DFT results

PbGeO4 (space group I41md) was studied in PET-OMat-S (machine-learned potential), where its frequency of the lowest Γ-point optical mode (negative values denote imaginary frequencies) equals -77.54 1/cm.